ordered Mg0.5Zn0.5Cu (space group Fm-3m)
functional: DFT (r2SCAN)
remark: metallic, and in good metals electrons carry most of the heat
Pugh's ductility index (B/G): 2.56
speed of sound (longitudinal): 4.84 km s⁻¹
shear wave velocity: 2.45 km s⁻¹
mean acoustic wave velocity: 2.75 km s⁻¹
Debye characteristic temperature: 343 K
minimum phonon thermal conductivity: 0.95 W/(m K)

CuInTiS4 (space group Imma)
functional: DFT (r2SCAN)
Pugh's ductility index (B/G): 2.36
speed of sound (longitudinal): 5.56 km s⁻¹
shear wave velocity: 2.89 km s⁻¹
mean acoustic wave velocity: 3.24 km s⁻¹
Debye characteristic temperature: 359 K
minimum phonon thermal conductivity: 0.87 W/(m K)

CoAuS2 (space group R-3m)
functional: DFT (r2SCAN)
Pugh's ductility index (B/G): 2.39
speed of sound (longitudinal): 4.80 km s⁻¹
shear wave velocity: 2.49 km s⁻¹
mean acoustic wave velocity: 2.79 km s⁻¹
Debye characteristic temperature: 324 K
minimum phonon thermal conductivity: 0.83 W/(m K)

C6H6N4S4 (space group C2/c)
functional: r2SCAN+rVV10
Pugh's ductility index (B/G): 1.70
speed of sound (longitudinal): 3.51 km s⁻¹
shear wave velocity: 2.02 km s⁻¹
mean acoustic wave velocity: 2.24 km s⁻¹
Debye characteristic temperature: 288 K
minimum phonon thermal conductivity: 0.79 W/(m K)

Ta2Nb2Pd (space group Fmmm)
functional: DFT (r2SCAN)
remark: metallic, and in good metals electrons carry most of the heat
Pugh's ductility index (B/G): 4.25
speed of sound (longitudinal): 4.49 km s⁻¹
shear wave velocity: 1.90 km s⁻¹
mean acoustic wave velocity: 2.15 km s⁻¹
Debye characteristic temperature: 247 K
minimum phonon thermal conductivity: 0.69 W/(m K)

NdGa2Al2 (space group I4/mmm)
functional: DFT (r2SCAN)
remark: metallic, and in good metals electrons carry most of the heat
Pugh's ductility index (B/G): 2.63
speed of sound (longitudinal): 4.65 km s⁻¹
shear wave velocity: 2.34 km s⁻¹
mean acoustic wave velocity: 2.62 km s⁻¹
Debye characteristic temperature: 289 K
minimum phonon thermal conductivity: 0.71 W/(m K)

La2Mg4NiRu (space group Amm2)
functional: DFT (r2SCAN)
remark: metallic, and in good metals electrons carry most of the heat
Pugh's ductility index (B/G): 2.83
speed of sound (longitudinal): 3.94 km s⁻¹
shear wave velocity: 1.93 km s⁻¹
mean acoustic wave velocity: 2.17 km s⁻¹
Debye characteristic temperature: 228 K
minimum phonon thermal conductivity: 0.54 W/(m K)

CsCl-type ZrPt
functional: DFT (r2SCAN)
remark: metallic, and in good metals electrons carry most of the heat
Pugh's ductility index (B/G): 10.1
speed of sound (longitudinal): 3.98 km s⁻¹
shear wave velocity: 1.18 km s⁻¹
mean acoustic wave velocity: 1.34 km s⁻¹
Debye characteristic temperature: 151 K
minimum phonon thermal conductivity: 0.50 W/(m K)

LiAsF6·H2O (space group Imma)
functional: DFT (r2SCAN)
Pugh's ductility index (B/G): 1.44
speed of sound (longitudinal): 4.02 km s⁻¹
shear wave velocity: 2.41 km s⁻¹
mean acoustic wave velocity: 2.67 km s⁻¹
Debye characteristic temperature: 359 K
minimum phonon thermal conductivity: 1.0 W/(m K)

NiGeAs (space group Pmn21)
functional: DFT (r2SCAN)
remark: metallic, and in good metals electrons carry most of the heat
Pugh's ductility index (B/G): 1.64
speed of sound (longitudinal): 5.50 km s⁻¹
shear wave velocity: 3.19 km s⁻¹
mean acoustic wave velocity: 3.54 km s⁻¹
Debye characteristic temperature: 422 K
minimum phonon thermal conductivity: 1.1 W/(m K)

Sr2Ca6RhAg (space group Fm-3m)
functional: DFT (r2SCAN)
remark: metallic, and in good metals electrons carry most of the heat
Pugh's ductility index (B/G): 1.95
speed of sound (longitudinal): 3.82 km s⁻¹
shear wave velocity: 2.11 km s⁻¹
mean acoustic wave velocity: 2.35 km s⁻¹
Debye characteristic temperature: 207 K
minimum phonon thermal conductivity: 0.39 W/(m K)

CuGa (space group P6/mmm)
functional: DFT (r2SCAN)
remark: metallic, and in good metals electrons carry most of the heat
Pugh's ductility index (B/G): 2.18
speed of sound (longitudinal): 4.87 km s⁻¹
shear wave velocity: 2.60 km s⁻¹
mean acoustic wave velocity: 2.91 km s⁻¹
Debye characteristic temperature: 350 K
minimum phonon thermal conductivity: 0.92 W/(m K)

Ti3InN (space group Cmcm)
functional: DFT (r2SCAN)
remark: metallic, and in good metals electrons carry most of the heat
Pugh's ductility index (B/G): 1.75
speed of sound (longitudinal): 6.43 km s⁻¹
shear wave velocity: 3.66 km s⁻¹
mean acoustic wave velocity: 4.07 km s⁻¹
Debye characteristic temperature: 491 K
minimum phonon thermal conductivity: 1.3 W/(m K)

LaMg9Ga3 (space group C2/m)
functional: DFT (r2SCAN)
remark: metallic, and in good metals electrons carry most of the heat
Pugh's ductility index (B/G): 1.51
speed of sound (longitudinal): 5.19 km s⁻¹
shear wave velocity: 3.08 km s⁻¹
mean acoustic wave velocity: 3.41 km s⁻¹
Debye characteristic temperature: 365 K
minimum phonon thermal conductivity: 0.81 W/(m K)

V2W3Cr (space group Cmmm)
functional: DFT (r2SCAN)
remark: metallic, and in good metals electrons carry most of the heat
Pugh's ductility index (B/G): 2.60
speed of sound (longitudinal): 5.48 km s⁻¹
shear wave velocity: 2.76 km s⁻¹
mean acoustic wave velocity: 3.10 km s⁻¹
Debye characteristic temperature: 382 K
minimum phonon thermal conductivity: 1.0 W/(m K)

Mn2NbS6 (space group C2/m)
functional: r2SCAN+rVV10
remark: metallic, and in good metals electrons carry most of the heat
Pugh's ductility index (B/G): 2.01
speed of sound (longitudinal): 4.14 km s⁻¹
shear wave velocity: 2.27 km s⁻¹
mean acoustic wave velocity: 2.53 km s⁻¹
Debye characteristic temperature: 282 K
minimum phonon thermal conductivity: 0.68 W/(m K)

BaAgAs (space group P63/mmc)
functional: r2SCAN+rVV10
Pugh's ductility index (B/G): 1.55
speed of sound (longitudinal): 3.91 km s⁻¹
shear wave velocity: 2.30 km s⁻¹
mean acoustic wave velocity: 2.55 km s⁻¹
Debye characteristic temperature: 252 K
minimum phonon thermal conductivity: 0.52 W/(m K)

ordered Cs0.5Rb0.5C (space group Pnma)
functional: DFT (r2SCAN)
Pugh's ductility index (B/G): 2.67
speed of sound (longitudinal): 2.79 km s⁻¹
shear wave velocity: 1.40 km s⁻¹
mean acoustic wave velocity: 1.57 km s⁻¹
Debye characteristic temperature: 151 K
minimum phonon thermal conductivity: 0.33 W/(m K)

C10H17Br2N3 (space group P21)
functional: r2SCAN+rVV10
Pugh's ductility index (B/G): 2.02
speed of sound (longitudinal): 3.44 km s⁻¹
shear wave velocity: 1.88 km s⁻¹
mean acoustic wave velocity: 2.09 km s⁻¹
Debye characteristic temperature: 290 K
minimum phonon thermal conductivity: 0.87 W/(m K)

MnF2 (space group Fm-3m)
functional: r2SCAN+U
Pugh's ductility index (B/G): 3.11
speed of sound (longitudinal): 6.10 km s⁻¹
shear wave velocity: 2.89 km s⁻¹
mean acoustic wave velocity: 3.25 km s⁻¹
Debye characteristic temperature: 429 K
minimum phonon thermal conductivity: 1.3 W/(m K)
measured: MnF2 (rutile, P42/mnm): longitudinal speed of sound 5.742 km/s (293 K, Hill average of single-crystal constants, pulse ultrasonic), transverse speed of sound 2.764 km/s (293 K, Hill average of single-crystal constants, pulse ultrasonic), Debye temperature 397.5 K (298 K, from elastic constants, from Hill average sound velocities at room temperature, ultrasonic pulse)

NdCdGa (space group P-62m)
functional: DFT (r2SCAN)
remark: metallic, and in good metals electrons carry most of the heat
Pugh's ductility index (B/G): 1.50
speed of sound (longitudinal): 4.11 km s⁻¹
shear wave velocity: 2.44 km s⁻¹
mean acoustic wave velocity: 2.70 km s⁻¹
Debye characteristic temperature: 280 K
minimum phonon thermal conductivity: 0.61 W/(m K)

Sc2HfRh3Ge3 (space group Amm2)
functional: DFT (r2SCAN)
remark: metallic, and in good metals electrons carry most of the heat
Pugh's ductility index (B/G): 2.14
speed of sound (longitudinal): 5.49 km s⁻¹
shear wave velocity: 2.95 km s⁻¹
mean acoustic wave velocity: 3.29 km s⁻¹
Debye characteristic temperature: 386 K
minimum phonon thermal conductivity: 0.98 W/(m K)

BaMgMnS3 (space group Cmcm)
functional: DFT (r2SCAN)
Pugh's ductility index (B/G): 1.87
speed of sound (longitudinal): 4.75 km s⁻¹
shear wave velocity: 2.66 km s⁻¹
mean acoustic wave velocity: 2.96 km s⁻¹
Debye characteristic temperature: 311 K
minimum phonon thermal conductivity: 0.70 W/(m K)

Sc3Mg2Zr3 (space group Immm)
functional: DFT (r2SCAN)
remark: metallic, and in good metals electrons carry most of the heat
Pugh's ductility index (B/G): 1.80
speed of sound (longitudinal): 5.21 km s⁻¹
shear wave velocity: 2.95 km s⁻¹
mean acoustic wave velocity: 3.28 km s⁻¹
Debye characteristic temperature: 340 K
minimum phonon thermal conductivity: 0.75 W/(m K)

HfTi4N6 (space group Cmcm)
functional: DFT (r2SCAN)
remark: metallic, and in good metals electrons carry most of the heat
Pugh's ductility index (B/G): 1.58
speed of sound (longitudinal): 8.50 km s⁻¹
shear wave velocity: 4.98 km s⁻¹
mean acoustic wave velocity: 5.52 km s⁻¹
Debye characteristic temperature: 762 K
minimum phonon thermal conductivity: 2.2 W/(m K)

δ-GaSe (space group P63mc)
functional: r2SCAN+rVV10
Pugh's ductility index (B/G): 1.62
speed of sound (longitudinal): 3.41 km s⁻¹
shear wave velocity: 1.98 km s⁻¹
mean acoustic wave velocity: 2.20 km s⁻¹
Debye characteristic temperature: 225 K
minimum phonon thermal conductivity: 0.49 W/(m K)
measured: GaSe (hexagonal, P63/mmc): Debye temperature 190 K (at 0 K)

SrNiGe (space group P213)
functional: DFT (r2SCAN)
remark: metallic, and in good metals electrons carry most of the heat
Pugh's ductility index (B/G): 2.48
speed of sound (longitudinal): 4.39 km s⁻¹
shear wave velocity: 2.25 km s⁻¹
mean acoustic wave velocity: 2.52 km s⁻¹
Debye characteristic temperature: 269 K
minimum phonon thermal conductivity: 0.64 W/(m K)

Ta2Pd4Pt (space group C2/m)
functional: DFT (r2SCAN)
remark: metallic, and in good metals electrons carry most of the heat
Pugh's ductility index (B/G): 2.84
speed of sound (longitudinal): 4.80 km s⁻¹
shear wave velocity: 2.35 km s⁻¹
mean acoustic wave velocity: 2.64 km s⁻¹
Debye characteristic temperature: 315 K
minimum phonon thermal conductivity: 0.85 W/(m K)

Cr2Ni9Ge (space group P4/mmm)
functional: DFT (r2SCAN)
remark: metallic, and in good metals electrons carry most of the heat
Pugh's ductility index (B/G): 2.10
speed of sound (longitudinal): 6.05 km s⁻¹
shear wave velocity: 3.27 km s⁻¹
mean acoustic wave velocity: 3.65 km s⁻¹
Debye characteristic temperature: 488 K
minimum phonon thermal conductivity: 1.4 W/(m K)

MgTi2MnIr2Al2 (space group P-4m2)
functional: DFT (r2SCAN)
remark: metallic, and in good metals electrons carry most of the heat
Pugh's ductility index (B/G): 2.21
speed of sound (longitudinal): 5.50 km s⁻¹
shear wave velocity: 2.92 km s⁻¹
mean acoustic wave velocity: 3.27 km s⁻¹
Debye characteristic temperature: 396 K
minimum phonon thermal conductivity: 1.0 W/(m K)

CaTe2O5 (space group Pbcn)
functional: DFT (r2SCAN)
Pugh's ductility index (B/G): 2.11
speed of sound (longitudinal): 4.04 km s⁻¹
shear wave velocity: 2.18 km s⁻¹
mean acoustic wave velocity: 2.43 km s⁻¹
Debye characteristic temperature: 279 K
minimum phonon thermal conductivity: 0.69 W/(m K)

TiVS2 (space group Pmma)
functional: DFT (r2SCAN)
Pugh's ductility index (B/G): 1.43
speed of sound (longitudinal): 6.55 km s⁻¹
shear wave velocity: 3.94 km s⁻¹
mean acoustic wave velocity: 4.36 km s⁻¹
Debye characteristic temperature: 517 K
minimum phonon thermal conductivity: 1.3 W/(m K)